DFT results

When the (130) face of Co1 N2 Zr4 in Cmcm, #63 is calculated with r2SCAN (remark: on (130), next to Co and Zr), the dissociation barrier of adsorbed H$_2$ (r2SCAN) is 0.25 eV, the energy of dissociatively adsorbed H$_2$ with adjacent fragments, using the r²SCAN functional is -2.05 eV and the transition-state energy E$_{TS}$ for dissociative adsorption of H$_2$ (r²SCAN) is -0.03 eV.